Calculations on Mo_In-F_O in bixbyite indium oxide with r2SCAN meta-GGA yield a lowest calculated energy vs. the NN pair (charge +4, separation 4.78 Å) of -0.29 eV and a lowest calculated energy vs. the NN pair (charge +4, separation 4.98 Å) of -0.36 eV.